DFT results

crystal & space group & functional & result \\
\hline
Tl2InNpI6 & R3 & r²SCAN+rVV10 & cohesive energy 3.00 eV/atom; density 5.52 g/cm³; formation energy with spin-orbit coupling -0.837 eV/atom \\
CdGeN₂ (cadmium germanium nitride) & I4̄2d & AFQMC & cohesive energy 3.822 eV/atom \\
Mn₂FeN₂ & I4/mmm & r²SCAN & cohesive energy 4.60 eV/atom; density 6.26 g/cm³ \\
Ba4Mg & Cmme & r²SCAN & cohesive energy 1.92 eV/atom; density 3.35 g/cm³ \\